Calculated properties

rhombohedral CaBa₂C₆O₆N₆ (R3̄, no. 148), calculated at 600 K / r2SCAN / cubic forces at classical thermal displacements percent of harmonic: 16 / four phonon percent of heat carrying phonons scattering: 19 / tunnelling percent of conductivity: 30
tetragonal AlAuSe₂ (P4₂/m, no. 84), calculated at 300 K / r2SCAN+rVV10 / cubic forces at classical thermal displacements percent of harmonic: 21 / four phonon percent of heat carrying phonons scattering: 10 / tunnelling percent of conductivity: 3
orthorhombic CrEr₃S₆ (Pnnm, no. 58), calculated at 300 K / r2SCAN / cubic forces at classical thermal displacements percent of harmonic: 15 / four phonon percent of heat carrying phonons scattering: 8 / tunnelling percent of conductivity: 9
orthorhombic MgCaSrSbP (Cmc2₁, no. 36), calculated at 300 K / r2SCAN+rVV10 / cubic forces at classical thermal displacements percent of harmonic: 18 / four phonon percent of heat carrying phonons scattering: 4 / tunnelling percent of conductivity: 3
monoclinic CuCaBaO₃ (C2/m, no. 12), calculated at 300 K / r2SCAN / cubic forces at classical thermal displacements percent of harmonic: 18 / four phonon percent of heat carrying phonons scattering: 5 / tunnelling percent of conductivity: 8
monoclinic Cr₂CoAg₂S₆ (C2/m, no. 12), calculated at 300 K / r2SCAN / cubic forces at classical thermal displacements percent of harmonic: 18 / four phonon percent of heat carrying phonons scattering: 16 / tunnelling percent of conductivity: 2
orthorhombic divanadium carbide (Pbcn, no. 60), calculated at 300 K / r2SCAN / cubic forces at classical thermal displacements percent of harmonic: 12 / four phonon percent of heat carrying phonons scattering: 7 / tunnelling percent of conductivity: 0.00
orthorhombic Al₂GeO₄ (Ama2, no. 40), calculated at 600 K / r2SCAN / cubic forces at classical thermal displacements percent of harmonic: 21 / four phonon percent of heat carrying phonons scattering: 20 / tunnelling percent of conductivity: 9
tetragonal ZnCu₂CaBa₂O₆ (P4/mmm, no. 123), calculated at 300 K / r2SCAN / cubic forces at classical thermal displacements percent of harmonic: 22 / four phonon percent of heat carrying phonons scattering: 11 / tunnelling percent of conductivity: 9
BaCa2Ti2H14 (I4/mmm), at 300 K / r2SCAN / cubic forces at classical thermal displacements percent of harmonic: 16 / four phonon percent of heat carrying phonons scattering: 5 / tunnelling percent of conductivity: 3
NdP5 (P21/m), at 300 K / r2SCAN / cubic forces at classical thermal displacements percent of harmonic: 16 / four phonon percent of heat carrying phonons scattering: 4 / tunnelling percent of conductivity: 1
orthorhombic MoYN₃ (Pmc2₁, no. 26), calculated at 600 K / r2SCAN / cubic forces at classical thermal displacements percent of harmonic: 18 / four phonon percent of heat carrying phonons scattering: 13 / tunnelling percent of conductivity: 14
cubic Cr₄GeTe₈ (F4̄3m, no. 216), calculated at 600 K / r2SCAN+rVV10 / cubic forces at classical thermal displacements percent of harmonic: 29 / four phonon percent of heat carrying phonons scattering: 10 / tunnelling percent of conductivity: 5
SrSc2O4 (Pnma), at 300 K / r2SCAN / cubic forces at classical thermal displacements percent of harmonic: 13 / four phonon percent of heat carrying phonons scattering: 4 / tunnelling percent of conductivity: 7
hexagonal In₂Zn₂S₅ (P6₃mc, no. 186), calculated at 300 K / r2SCAN+rVV10 / cubic forces at classical thermal displacements percent of harmonic: 20 / four phonon percent of heat carrying phonons scattering: 9 / tunnelling percent of conductivity: 4
melilite-type Be₂Y₂GeO₇, calculated at 300 K / r2SCAN / cubic forces at classical thermal displacements percent of harmonic: 15 / four phonon percent of heat carrying phonons scattering: 5 / tunnelling percent of conductivity: 10
tetragonal PdO (P42/mmc), at 600 K / r2SCAN / cubic forces at classical thermal displacements percent of harmonic: 20 / four phonon percent of heat carrying phonons scattering: 18 / tunnelling percent of conductivity: 0.00
PON (I212121), at 300 K / r2SCAN / cubic forces at classical thermal displacements percent of harmonic: 12 / four phonon percent of heat carrying phonons scattering: 7 / tunnelling percent of conductivity: 0.00
hexagonal barium hexagallate (P6₃mc, no. 186), calculated at 300 K / r2SCAN / cubic forces at classical thermal displacements percent of harmonic: 15 / four phonon percent of heat carrying phonons scattering: 5 / tunnelling percent of conductivity: 19
Ba3Ru2O9 (R-3c), at 300 K / r2SCAN / cubic forces at classical thermal displacements percent of harmonic: 19 / four phonon percent of heat carrying phonons scattering: 6 / tunnelling percent of conductivity: 13
Sr3Ga3Ge2TaO14 (P321), at 600 K / r2SCAN / cubic forces at classical thermal displacements percent of harmonic: 23 / four phonon percent of heat carrying phonons scattering: 26 / tunnelling percent of conductivity: 55
orthorhombic Ga₂YLaO₆ (Pmc2₁, no. 26), calculated at 300 K / r2SCAN / cubic forces at classical thermal displacements percent of harmonic: 14 / four phonon percent of heat carrying phonons scattering: 4 / tunnelling percent of conductivity: 12
monoclinic GaPdTeO₆ (C2/c, no. 15), calculated at 300 K / r2SCAN / cubic forces at classical thermal displacements percent of harmonic: 14 / four phonon percent of heat carrying phonons scattering: 3 / tunnelling percent of conductivity: 2
orthorhombic Pt₂PdCoO₆ (Cmmm, no. 65), calculated at 300 K / r2SCAN+U / cubic forces at classical thermal displacements percent of harmonic: 12 / four phonon percent of heat carrying phonons scattering: 8 / tunnelling percent of conductivity: 1
orthorhombic CrLa₂SbO₇ (Imma, no. 74), calculated at 600 K / r2SCAN+U / cubic forces at classical thermal displacements percent of harmonic: 19 / four phonon percent of heat carrying phonons scattering: 17 / tunnelling percent of conductivity: 27
Sc2Se3 (R-3), at 600 K / r2SCAN / cubic forces at classical thermal displacements percent of harmonic: 26 / four phonon percent of heat carrying phonons scattering: 8 / tunnelling percent of conductivity: 12
tetragonal Be₂GeSiN₄ (I4̄, no. 82), calculated at 600 K / r2SCAN / cubic forces at classical thermal displacements percent of harmonic: 15 / four phonon percent of heat carrying phonons scattering: 4 / tunnelling percent of conductivity: 1
tetragonal silica (I4̄2d, no. 122), calculated at 600 K / r2SCAN / cubic forces at classical thermal displacements percent of harmonic: 17
chalcopyrite copper aluminum diselenide, calculated at 300 K / r2SCAN / cubic forces at classical thermal displacements percent of harmonic: 20 / four phonon percent of heat carrying phonons scattering: 15 / tunnelling percent of conductivity: 2
trigonal PtLaSbO₆ (P312, no. 149), calculated at 600 K / r2SCAN / cubic forces at classical thermal displacements percent of harmonic: 19 / four phonon percent of heat carrying phonons scattering: 7 / tunnelling percent of conductivity: 6
hexagonal boron nitride (P6̄m2, no. 187), calculated at 600 K / r2SCAN+rVV10 / cubic forces at classical thermal displacements percent of harmonic: 13 / four phonon percent of heat carrying phonons scattering: 15 / tunnelling percent of conductivity: 0.00
orthorhombic IrSc₂BiO₈ (Cmmm, no. 65), calculated at 600 K / r2SCAN / cubic forces at classical thermal displacements percent of harmonic: 19 / four phonon percent of heat carrying phonons scattering: 8 / tunnelling percent of conductivity: 6